Computed values

Formula	Symmetry	Case	experimental value	Theory	Remark	Result
Ca3Sr2P4	P21/c, No. 14	mobile electrons	-	HSE06 + spin-orbit coupling	-	Seebeck coefficient at 600 K and a carrier concentration of 1e+18 cm⁻³ -755 uV/K; Seebeck coefficient at 600 K and a carrier concentration of 1e+19 cm⁻³ -556 uV/K; Seebeck coefficient at 600 K and a carrier concentration of 1e+20 cm⁻³ -357 uV/K; Seebeck coefficient at 600 K and a carrier concentration of 1e+21 cm⁻³ -155 uV/K
In2SrP2	R-3m, No. 166	constrained to the CaIn2P2 lattice	-	r²SCAN	-	lowest Γ-point phonon frequency excluding acoustic modes (imaginary reported as negative) 65.34 cm^-1
VAg2F6	P42/mnm, No. 136	-	-	HSE06	-	ε∞ 2.68; optical index n 1.64; birefringence 0.006; sub-bandgap reflectance 0.058; αe 11.6 Å³ per formula unit
Y2C3N6	C2/m, No. 12	ε_biax = -4.5% in the (001) plane	-	HSE06	-	volume 11.8 Å³/atom
A-type Sm2O3	-	-	Sm2O3 (phase not stated): Debye temperature = 426 K	r²SCAN	-	bulk-to-shear modulus ratio 2.84; longitudinal elastic wave velocity (vl) 5.17 km/s; speed of sound (transverse waves) 2.53 km/s; Debye sound velocity vD 2.84 km/s; Debye temperature θD 346 K; glass limit of κ_lat 0.95 W/m·K
Rb2CuICl3	Aea2	-	-	HSE06	-	largest sphere-integrated Cu moment magnitude 0.61 μB
PtV3Hf2	R-3m, No. 166	-	-	mBEEF	-	E_form -0.51 eV atom⁻¹
BaMg2Bi2(0001)/CsO(011) junction	-	-	-	r2SCAN+rVV10	-	separation work 0.203 J m⁻²; minimum interfacial distance 3.62 Å; interfacial dipole energy 1.33 eV
MgNaRbP2O7	Cmc21, No. 36	-	-	r²SCAN	-	effective mass of holes in the a direction 1.3 mₑ
ordered SnTe0.2S0.8	C2/m, No. 12	-	-	HSE06 + spin-orbit coupling	-	intrinsic Seebeck coefficient along the direction of highest electrical conductivity at 600 K 14 uV/K; intrinsic Seebeck coefficient along the direction of highest electrical conductivity at 900 K 18 uV/K; zero-doping Seebeck coefficient at 600 K in the second most conductive principal direction 26 uV/K; zero-doping Seebeck coefficient at 900 K in the second most conductive principal direction 33 uV/K
InPt5As	P4/mmm, No. 123	-	-	r2SCAN + spin-orbit coupling	The undoped crystal's own electrons and holes change the coefficient by 10 μV/K or more up to 10²⁰ per cm³ at 300 K, up to 10²¹ at 600 K and up to 10²¹ at 900 K, and the second set's often at heavier doping and lower temperature too. Those values, of which some even have their sign reversed, hang on the overlap, and on giving electrons and holes the same relaxation time. r2SCAN can close a real gap. HSE06 gives these bands no gap	undoped a-axis Seebeck coefficient at 300 K -2 uV/K; undoped a-axis Seebeck coefficient at 600 K -2 uV/K; undoped a-axis Seebeck coefficient at 900 K -3 uV/K; intrinsic c-axis thermopower at 300 K -4 uV/K; intrinsic c-axis thermopower at 600 K -9 uV/K; intrinsic c-axis thermopower at 900 K -16 uV/K
NiMg3O4	Cmmm, No. 65	-	-	r2SCAN+U	-	electron effective mass along [001] 2.4 mₑ; electron effective mass me* along the a direction 3.5 mₑ